First-principles data

Crystal  Space group  Case  Method  Universal-MLIP MD log₁₀(σ) for F ion conduction in the defect-free lattice at T = 800 K (value or upper bound) [S/cm]
ScHfF7  Cmmm  element: F, temperature: 800, vacancies: 0  PET-MAD, by classical dynamics  -1.05